First-principles data

Task: estimate the r2SCAN result for YSiS in P3m1.
Answer: unit cell volume 1001 Å³, number of atoms in the cell 48 and volume per atom 20.85 Å³

Task: estimate the r2SCAN result for the Nb-Mo-Ni compound Nb6MoNi in I4/mmm.
Answer: unit cell volume 269.4 Å³ and number of atoms in the cell 16

Q: What does r2SCAN give for HfZr2MoN4 in P-6m2?
A: The cell volume is 91.10 Å³, the number of formula units Z is 1 and the volume per atom is 11.39 Å³.

Task: estimate the r2SCAN result for calcium zinc tin nitride (CaZnSnN2) in P4/nmm.
Answer: unit-cell volume 180.4 Å³ and number of atoms in the cell 10

Task: estimate the PET-OMAD-S (machine-learned potential) result for lanthanum iron germanide (LaFe2Ge2) in I4/mmm.
Answer: unit cell volume (10 atoms) 166.4 Å³ and volume per atom 16.64 Å³

Q: What does LDA give for CuAu-ordered Al0.5Ga0.5N?
A: The volume of the conventional unit cell (4 atoms) is 42.39 Å³.

Q: What does r2SCAN give for scandium carbide (Sc4C3) in I-43d?
A: The unit-cell volume is 373.8 Å³, the number of formula units Z is 4 and the volume per atom is 13.35 Å³.

Task: estimate the r2SCAN+rVV10 result for scandium tin bromide (Sc2Sn3Br12) in R3c.
Answer: unit cell volume (hexagonal axes) 6106 Å³, number of formula units Z 12 and volume per atom 29.93 Å³